DFT results

Compound	Space group	Theory	Result
IrPt$_{3}$Ag$_{4}$	P$\bar{6}$m2, no. 187	PET-OMat-S (machine-learned potential)	cell volume V 130.1 Å³; number of formula units Z 1; volume per atom 16.27 Å³
B2 TiOs	-	LDA	volume of the conventional unit cell (2 atoms) 28.01 Å³
RhIr$_{7}$	Fm$\bar{3}$m, no. 225	r2SCAN	conventional cell volume 452.8 Å³; number of atoms in the cell 32
Ca$_{3}$RuO$_{6}$	P2$_{1}$/c, no. 14	r2SCAN	volume of the unit cell 252.8 Å³; number of formula units Z 2; volume per atom 12.64 Å³
monoclinic zirconium dioxide	P2$_{1}$/c, no. 14	SevenNet-l3i5 (machine-learned potential)	unit cell volume (12 atoms) 146.8 Å³; volume per atom 12.23 Å³
HfZr$_{2}$CN$_{2}$	P$\bar{3}$m1, no. 164	PET-OMat-S (machine-learned potential)	conventional cell volume (Z = 1) 74.00 Å³
CaBi2O4	C2/m	PBEsol	unit cell volume 239.6 Å³; number of atoms in the cell 14
KAgSnCl$_{6}$	P312, no. 149	HSE06	unit-cell volume (Z = 1) 278.9 Å³
Sc$_{2}$O$_{2}$Te	I4/mmm, no. 139	r2SCAN	conventional cell volume (Z = 2) 162.3 Å³
CeV$_{4}$B$_{4}$	Immm, no. 71	r2SCAN	conventional cell volume 199.6 Å³; number of atoms in the cell 18; volume per atom 11.09 Å³
C$_{13}$H$_{4}$O$_{2}$S$_{5}$	P$\bar{1}$, no. 2	r²SCAN+rVV10	unit-cell volume (48 atoms) 623.5 Å³; volume per atom 12.99 Å³
CsYS$_{2}$	P6$_{3}$/mmc, no. 194	PBEsol	volume of the unit cell (8 atoms) 223.0 Å³
C$_{11}$H$_{11}$ClO$_{3}$	P2$_{1}$, no. 4	r²SCAN+rVV10	unit cell volume 512.7 Å³; number of atoms in the cell 52
Ga$_{7}$P$_{6}$As	R3m, no. 160	PBEsol	unit cell volume (hexagonal axes) 859.2 Å³; number of formula units Z 3
Ca$_{2}$BiAsO$_{6}$	Cmc2$_{1}$, no. 36	MACE-MPA-0+D3(BJ) (machine-learned potential)	cell volume (Z = 4) 590.6 Å³
BaYCuO$_{3}$	Pbcm, no. 57	r2SCAN	conventional cell volume (48 atoms) 853.0 Å³; volume per atom 17.77 Å³
Sn$_{2}$MoTe$_{5}$	P312, no. 149	r²SCAN+rVV10	volume of the unit cell 974.1 Å³; number of formula units Z 4; volume per atom 30.44 Å³
Hf2ZrC2N	P3m1	r²SCAN+rVV10	cell volume (6 atoms) 73.77 Å³
Ti$_{2}$Au$_{2}$Al$_{3}$Ga	Fmmm, no. 69	PBEsol	cell volume 500.1 Å³; number of formula units Z 4
Ba2CeInS5	Cmc21	r²SCAN+rVV10	unit cell volume 983.5 Å³; number of formula units Z 4
Ga$_{4}$Al$_{2}$O$_{9}$	C2/m, no. 12	HSE06	volume of the conventional unit cell 604.2 Å³; number of atoms in the cell 60
GaAl$_{3}$N$_{4}$	P3m1, no. 156	MACE-MPA-0 (machine-learned potential)	volume of the conventional unit cell 87.49 Å³; number of formula units Z 1; volume per atom 10.94 Å³
Sn2Ge3Te5	R3m	r²SCAN+rVV10	volume of the conventional unit cell (hexagonal axes) 870.0 Å³; number of formula units Z 3
Ge$_{2}$Bi$_{3}$SbTe$_{8}$	Pm, no. 6	rev-vdW-DF2	unit cell volume 449.8 Å³; number of atoms in the cell 14
Ti$_{2}$VSn	Ama2, no. 40	r2SCAN	unit cell volume (16 atoms) 277.4 Å³
Fe$_{3}$GaO$_{6}$	Pna2$_{1}$, no. 33	r²SCAN+U	unit cell volume 424.0 Å³; number of atoms in the cell 40
GeO$_{2}$ (germania)	I$\bar{4}$m2, no. 119	r2SCAN	cell volume 410.6 Å³; number of formula units Z 8
BaGe$_{2}$ (barium digermanide)	P4$_{3}$32, no. 212	r2SCAN	conventional cell volume (Z = 4) 335.0 Å³
alpha-PbO2-type zinc fluoride	-	SevenNet-0 (machine-learned potential)	unit cell volume 144.4 Å³; number of formula units Z 4; volume per atom 12.03 Å³
CoNiGeSi	P21	PBE	volume of the unit cell 95.80 Å³; number of atoms in the cell 8; volume per atom 11.97 Å³
cesium hexaiodostannate double perovskite	-	PBE	volume of the conventional unit cell (Z = 4) 1748 Å³; volume per atom 48.57 Å³
In$_{2}$AsSb	P$\bar{4}$m2, no. 115	MACE-MPA-0 (machine-learned potential)	unit cell volume 131.8 Å³; number of formula units Z 1